Simulation summary

Crystal, Space group, Functional, Conventional cell volume (hexagonal axes) [Å³], Number of atoms in the cell
Ac2 I2 Sn1, R3̄m, r²SCAN+rVV10, 660.5, 15